Task: estimate the PET-MAD-S 1.6 (machine-learned potential) result for Mg2AsI [R3m].
Answer: unit cell volume (hexagonal axes) 383.4 Å³, number of formula units Z 3 and volume per atom 31.95 Å³

Q: What does DFT (PBEsol) give for gallium aluminum nitride (GaAl4N5) [R3m]?
A: The cell volume V (hexagonal axes) is 319.9 Å³ and the number of formula units Z is 3.

Task: estimate the r2SCAN+U result for copper tantalum oxide (Cu3Ta2O8) [P-1].
Answer: unit-cell volume 149.9 Å³ and number of formula units Z 1

Q: What does DFT (r2SCAN) give for Sn4S5Se3 [R3m]?
A: The conventional cell volume (hexagonal axes) is 900.8 Å³ and the number of formula units Z is 3.

Task: estimate the PET-MAD-S 1.6 (machine-learned potential) result for Au2HgSiTe4 [I-42m].
Answer: unit cell volume 495.0 Å³, number of atoms in the cell 16 and volume per atom 30.93 Å³

Task: estimate the DFT (r2SCAN) result for indium sulfide (In2S) [P63/mmc].
Answer: unit cell volume 155.8 Å³ and number of atoms in the cell 6

Task: estimate the DFT (r2SCAN) result for LaWBO6 [P21].
Answer: conventional cell volume 230.9 Å³ and number of formula units Z 2

Task: estimate the r2SCAN+rVV10 result for Hf6Ge7Se7 [I4/mmm].
Answer: unit-cell volume 766.4 Å³, number of formula units Z 2 and volume per atom 19.16 Å³

Q: What does DFT (r2SCAN) give for Au2ZnSiTe4 [I-4]?
A: The conventional cell volume is 467.2 Å³, the number of formula units Z is 2 and the volume per atom is 29.20 Å³.

Task: estimate the DFT (r2SCAN) result for ZrCo4Pd [F-43m].
Answer: cell volume (Z = 4) 314.9 Å³

Task: estimate the DFT (r2SCAN) result for YMgIn [P-62m].
Answer: volume of the unit cell (9 atoms) 228.2 Å³

Q: What does DFT (PBEsol) give for In2Al2AsSb3 [Imm2]?
A: The unit cell volume is 394.3 Å³ and the number of formula units Z is 2.

Task: estimate the PET-OMat-S (machine-learned potential) result for YGaAl2N4 [Pmm2].
Answer: volume of the conventional unit cell 100.6 Å³ and number of atoms in the cell 8

Task: estimate the DFT (r2SCAN) result for PdV2O6 [C2/c].
Answer: conventional cell volume 501.1 Å³, number of formula units Z 4 and volume per atom 13.92 Å³

Q: What does PET-OMAD-S (machine-learned potential) give for cobalt nitride (Co2N) [Pnnm]?
A: The unit cell volume (6 atoms) is 52.76 Å³ and the volume per atom is 8.794 Å³.

Task: estimate the DFT (PBEsol) result for La2CoPdGe2N2 [P-4m2].
Answer: unit cell volume (Z = 1) 130.5 Å³

Task: estimate the hybrid DFT (HSE06) result for cesium magnesium cadmium arsenide (Cs2MgCdAs2) [P-4m2].
Answer: unit-cell volume 191.5 Å³ and number of formula units Z 1

Task: estimate the DFT (r2SCAN) result for CaPd4Si3 [P4/mmm].
Answer: unit cell volume 132.1 Å³, number of formula units Z 1 and volume per atom 16.51 Å³

Q: What does DFT (r2SCAN) give for IrCu7 [P4/mmm]?
A: The unit cell volume is 94.88 Å³ and the number of formula units Z is 1.

Task: estimate the DFT (PBEsol) result for Ba2CaB2O6 [R-3m].
Answer: unit-cell volume (hexagonal axes, Z = 3) 448.0 Å³

Q: What does DFT (r2SCAN) give for intermetallic Y2Pd4In3 [P-3m1]?
A: The unit cell volume (9 atoms) is 178.3 Å³ and the volume per atom is 19.82 Å³.

Q: What does MACE-MPA-0 (machine-learned potential) give for cadmium zinc oxide (Cd3ZnO4) [Cm]?
A: The unit cell volume is 251.4 Å³, the number of formula units Z is 2 and the volume per atom is 15.71 Å³.

Q: What does MACE-MPA-0 (machine-learned potential) give for AuGaGeSe4 [I-4]?
A: The unit cell volume (Z = 2) is 362.4 Å³ and the volume per atom is 25.89 Å³.

Task: estimate the MS2 result for calcium oxide (CaO).
Answer: conventional cell volume (Z = 4) 111.9 Å³ and volume per atom 13.98 Å³